DFT results

[MACE-MPA-0 (machine-learned potential)] LaBiO3 [P21/c]: unit cell volume (Z = 4) = 365.0 Å³, volume per atom = 18.25 Å³
[GGA-PBE] wurtzite AlN [P6_3mc]: cell volume = 42.77 Å³, number of atoms in the cell = 4
[MACE-MPA-0 (machine-learned potential)] LuTaO4 [P2/c]: volume of the unit cell (Z = 2) = 151.5 Å³
[HSE03] CuAl [P4/mmm] (remark: doubtful: this method may have relaxed the cell to another structure than the given one): unit cell volume = 27.01 Å³, number of formula units Z = 1
[HSE] SrBe(CO3)2 [C2]: cell volume V = 237.6 Å³, number of formula units Z = 2, volume per atom = 11.88 Å³
[HISS] Cu4SnPb7 [P-43m]: cell volume (Z = 1) = 297.7 Å³, volume per atom = 24.81 Å³
[SevenNet-0 (machine-learned potential)] ordered AgBr0.5Cl0.5 [P4/mmm]: volume of the unit cell = 95.15 Å³, number of atoms in the cell = 4
[r²SCAN+D3(BJ)-ATM] Cu2AlGaO4 [P-3m1]: conventional cell volume (8 atoms) = 82.53 Å³, volume per atom = 10.32 Å³
[PET-OMAD-S (machine-learned potential)] MgAg2TeSe4 [Cmmm]: unit cell volume = 345.8 Å³, number of atoms in the cell = 16
[PET-OMat-S (machine-learned potential)] LaMnSb2 [P4/nmm]: cell volume V = 208.8 Å³, number of formula units Z = 2, volume per atom = 26.10 Å³
[r²SCAN+D3(BJ)] Ta2PdS6 [C2/m]: unit-cell volume (Z = 2) = 348.7 Å³
[r²SCAN+rVV10] Ga4GeSb2Se [I-42m]: conventional cell volume (16 atoms) = 416.3 Å³
[SevenNet-0 (machine-learned potential)] YZn3P3 [P6_3/mmc]: unit cell volume (Z = 2) = 276.4 Å³
[SevenNet-l3i5+D3(BJ) (machine-learned potential)] WMo2S6 [Cm]: volume of the unit cell = 311.4 Å³, number of formula units Z = 2, volume per atom = 17.30 Å³
[GGA-PBE] RbLiO [Pnma]: unit-cell volume = 213.0 Å³, number of atoms in the cell = 12
[GGA-PBE] K2MgSnO4 [F-43m]: volume of the conventional unit cell (Z = 4) = 701.6 Å³, volume per atom = 21.92 Å³
[Stillinger-Weber (force field)] CdHgS2 [P3m1]: unit cell volume = 99.94 Å³, number of formula units Z = 1, volume per atom = 24.98 Å³
[GGA-PBE] bcc In: cell volume = 55.39 Å³, number of atoms in the cell = 2
[rev-vdW-DF2] BiHf4Te3 [P-6m2]: volume of the unit cell (8 atoms) = 190.4 Å³
[CHGNet 0.3.0 (machine-learned potential)] Ba2LaTaO6 [R-3]: unit cell volume (hexagonal axes) = 498.3 Å³, number of formula units Z = 3, volume per atom = 16.61 Å³
[r²SCAN+D3(BJ)] AgCN [R3m]: conventional cell volume (hexagonal axes, Z = 3) = 151.8 Å³, volume per atom = 16.87 Å³
[HSE] Ta2W5 [I4/mmm]: volume of the unit cell (14 atoms) = 228.8 Å³
[GGA-PBEsol] rocksalt LiBr [Fm-3m]: unit cell volume = 158.4 Å³, number of atoms in the cell = 8
[r²SCAN+U] La5Ti5O17 [Pnnm]: unit cell volume (Z = 2) = 684.2 Å³